DFT results

| Formula | Space group | Functional | Remark | Calculated energy band gap [eV] |
|---|---|---|---|---|
| Mo2PtW | Amm2, no. 38 | LDA | - | 0.00 |
| C3H6N6O5 | P21/c, no. 14 | optB88-vdW | - | 2.08 |
| Cl6HoLiNa2 | R3, no. 146 | HSE06 | 4f levels left out | 6.81 |
| Ga2Sb2C4N2H16Se7 | C2/c, no. 15 | HSE06 | - | 2.87 |